Simulation summary

With DFT-r2SCAN, we obtain for HfTi2C2 (R-3m) a calculated SOC-corrected band gap of 0.00 eV.
Calculations on Rb3TlZn2F8 (P-3m1) with DFT-HSE06 yield a calculated direct band gap of 5.50 eV, a calculated SOC-corrected band gap of 5.14 eV and a calculated lowest direct bandgap including spin-orbit interaction of 5.36 eV.
Calculations on Pm-3m CoGa(111) on F-43m AlAs(111)A, fit 2 with r2SCAN+rVV10 (remark: this method failed a lab check: work of separation) yield a work of separation of 2.94 J m-2.
With GFN1-xTB (tight binding), we obtain for ZrTi2Se6 (R-3) (+4.5% biaxial strain in the (0001) plane) (remark: doubtful: it relaxed to a cell whose proportions differ from the given one's by over 8%) a lowest optical phonon frequency at Γ (imaginary shown as negative) of 68.79 1/cm.
Calculations on Pt6Al2B (Fm-3m) with DFT-HSE06 yield a near-Fermi-level density of states (DOS, window half-width ≈ 0.2 eV) of 0.361 states/eV per atom.
Calculations on Sr2Ca2Dy2NiAl2O11 (C2/m) with DFT-HSE06 (remark: 4f levels left out) yield a calculated direct band gap of 4.63 eV.
With DFT-r2SCAN, we obtain for LaNiZnAl (R3m) a first-neighbor distance r(Ni–Al) of 2.47 Å, a first-neighbor distance r(Zn–Al) of 2.59 Å and a first-neighbor distance r(La–Ni) of 2.80 Å.
Calculations on Pt5Mg (P4/mmm) (in the unit cell of Pt5Ag) with DFT-HSE06 yield a lowest optical phonon frequency at Γ (imaginary shown as negative) of 44.87 1/cm.